Calculated properties

r2SCAN+rVV10 with HSE06 band edges predicts that a Dy antisite on the Rb site in rhombohedral RbDyS2 in R-3m (remark: further charges may be stable) has a zero-phonon line for hole capture in charge state +1 of 2.69 eV.
r2SCAN+rVV10 with HSE06 band edges gives a S vacancy defect in monoclinic ordered SrSe0.2S0.8 in C2/m (site 4i at 0.4 0 0.1) (remark: further charges may be stable) an E_ZPL (electron capture, initial charge +2) of 1.81 eV, a Franck–Condon shift for electron capture at charge +2 of 0.50 eV, a ⟨ħω⟩ (e⁻ capture, initial q = +2) of 22 meV, a lower bound on the HR factor for electron capture at charge +2 of 22.7, a classical barrier for nonradiative electron capture in the +2 charge state of 0.86 eV and a vertical emission energy for radiative electron capture by the +2 state of 1.31 eV.
r2SCAN+rVV10 with HSE06 band edges predicts that a S antisite on the Mo site in orthorhombic ordered W0.5Mo0.5S2 in Cmm2 has a zero-phonon line for hole capture in charge state -1 of 0.78 eV, an E_rel (h⁺ capture at q = -1) of 0.10 eV, an average vibrational quantum for hole capture by a center of charge -1 of 21 meV, a classical activation energy for non-radiative capture of a hole by the defect with charge -1 of 1.19 eV, a free-to-bound emission peak (radiative hole capture, initial q = -1) of 0.68 eV and an emission FWHM at 300 K for hole capture in charge state -1 of 0.17 eV.
r2SCAN+rVV10 with HSE06 band edges gives a S vacancy defect in rhombohedral MgGa2Se2S2 in R-3m (remark: further charges may be stable) an E_ZPL (electron capture, initial charge +1) of 1.53 eV, a Franck–Condon shift for electron capture at charge +1 of 0.92 eV, a ⟨ħω⟩ (e⁻ capture, initial q = +1) of 22 meV, a lower bound on the HR factor for electron capture at charge +1 of 42.5, a classical barrier for nonradiative electron capture in the +1 charge state of 0.10 eV and a vertical emission energy for radiative electron capture by the +1 state of 0.61 eV.
r2SCAN with HSE06 band edges gives Ti vacancy in Bi2Ti4O11 in C2/m (site 4i at 0.12 0 0.53) (remark: By its imaginary polar vibration the perfect crystal would distort at 0 K, and these numbers are for the undistorted form) an E_ZPL (electron capture, initial charge 0) of 2.30 eV, a Franck–Condon shift for electron capture at charge 0 of 1.35 eV, a ⟨ħω⟩ (e⁻ capture, initial q = 0) of 90 meV, a classical barrier for nonradiative electron capture in the 0 charge state of 0.17 eV, a vertical emission energy for radiative electron capture by the 0 state of 0.95 eV and an emission FWHM at 300 K for electron capture in charge state 0 of 0.85 eV.
r2SCAN with HSE06 band edges gives a N-for-O substitution in orthorhombic CaTiO3 (site 8d at 0.21 0.54 0.71) (remark: further charges may be stable; By its imaginary polar vibration the perfect crystal would distort at 0 K, and these numbers are for the undistorted form) an E_ZPL (electron capture, initial charge 0) of 2.24 eV, a Franck–Condon shift for electron capture at charge 0 of 1.11 eV, a ⟨ħω⟩ (e⁻ capture, initial q = 0) of 63 meV, a lower bound on the HR factor for electron capture at charge 0 of 17.6, a classical barrier for nonradiative electron capture in the 0 charge state of 0.29 eV and a vertical emission energy for radiative electron capture by the 0 state of 1.13 eV.
r2SCAN with HSE06 band edges gives a F-for-O substitution in orthorhombic MgPt3O6 in Cmmm (site 4j at 0 0.15 0.5) (remark: further charges may be stable) an E_ZPL (electron capture, initial charge +1) of 0.73 eV, a Franck–Condon shift for electron capture at charge +1 of 0.24 eV, a ⟨ħω⟩ (e⁻ capture, initial q = +1) of 38 meV, a lower bound on the HR factor for electron capture at charge +1 of 6.4, a classical barrier for nonradiative electron capture in the +1 charge state of 0.24 eV and a vertical emission energy for radiative electron capture by the +1 state of 0.48 eV.
r2SCAN with HSE06 band edges predicts that Ba on K's site in scheelite-type KTcO4 in I41/a (remark: further charges may be stable; Its formation energy is below zero at every Fermi level, so either the crystal takes up this defect in bulk, or a competing phase that would limit it isn't listed) has a zero-phonon line for hole capture in charge state 0 of 3.33 eV, an E_rel (h⁺ capture at q = 0) of 0.86 eV, an average vibrational quantum for hole capture by a center of charge 0 of 82 meV, a lower bound on the HR factor for hole capture at charge 0 of 10.5, a classical activation energy for non-radiative capture of a hole by the defect with charge 0 of 1.79 eV and a free-to-bound emission peak (radiative hole capture, initial q = 0) of 2.47 eV.